AgCu<sub>4</sub>Tm (F-43m)
functional: r2SCAN meta-GGA
remark: metallic, and in good metals electrons carry most of the heat
B/G: 2.77
longitudinal wave speed c<sub>L</sub>: 4.26 km/s
v<sub>t</sub>: 2.10 km/s
v<sub>m</sub>: 2.36 km/s
Debye characteristic temperature: 288 K
lower limit of lattice thermal conductivity: 0.79 W/m-K

Ca3Au (Pnma)
functional: r2SCAN meta-GGA
remark: metallic, and in good metals electrons carry most of the heat
B/G: 2.61
longitudinal wave speed c<sub>L</sub>: 3.21 km/s
v<sub>t</sub>: 1.61 km/s
v<sub>m</sub>: 1.81 km/s
Debye characteristic temperature: 168 K
lower limit of lattice thermal conductivity: 0.35 W/m-K